Calculated properties

Cr2OS2 in No. 123 / PBE / unit cell volume 109.1 Å³ / number of atoms in the cell 5
Cs2Cu2SnSe2S2 in No. 12 / r2SCAN+rVV10 / unit cell volume 962.6 Å³ / number of formula units Z 4
NbPd2 in No. 139 / r2SCAN+rVV10 / unit cell volume (Z = 2) 94.43 Å³
PbScF7 in No. 74 / r2SCAN / unit cell volume 631.4 Å³ / number of atoms in the cell 36 / volume per atom 17.54 Å³
ScNb2Si2 in I4/mmm / r2SCAN / unit cell volume (10 atoms) 178.9 Å³
MgPbZnSe3 in No. 156 / PBEsol / unit cell volume (6 atoms) 168.5 Å³ / volume per atom 28.09 Å³
kagome Fe3Sn2 / BEEF-vdW / unit cell volume (hexagonal axes) 497.1 Å³ / number of atoms in the cell 30
Pt5AgP in No. 123 / AM05 / unit cell volume (7 atoms) 105.9 Å³